DFT results

| crystal | functional | calculated minimum direct gap minus fundamental gap from G0W0, excluding exciton binding [eV] |
|---|---|---|
| beta-BBO (BaB2O4) | G0W0@r2SCAN | 0.09 |